DFT results

crystal & space group & system & theory & remark & result \\
\hline
YTi2N3 & I4/mmm & at 6 GPa & HSE06 & without LO-TO splitting & ω$_{max}$(Γ) 628 1/cm \\
ZnIn2O4 & Pnma & - & r²SCAN & - & energy above hull (E$_{hull}$) 73 meV per atom; cohesive energy (E$_{coh}$) 4.24 eV per atom; calculated density 6.62 g/cm³ \\
tetragonal Y$_2$ScIr$_2$ & P4/mbm & - & r²SCAN & - & Y 4d orbital occupancy per atom 2.0; Y 4d-band center vs. E$_F$ (occupied states) -2.53 eV; Sc 3d orbital occupancy per atom 1.7; Sc 3d-band center vs. E$_F$ (occupied states) -1.86 eV; Ir 5d orbital occupancy per atom 8.2; Ir 5d-band center vs. E$_F$ (occupied states) -2.58 eV \\
orthorhombic Ca$_3$AlP$_3$ & Pnma & H in an interstitial position (H$_\text{i}$), at the chemical potential limit most favorable to the defect & r2SCAN with HSE06 band edges & - & charge-state +1 formation energy (E$_F$ at the VB maximum) 0.19 eV; charge-state -1 formation energy (E$_F$ at the VB maximum) 2.45 eV \\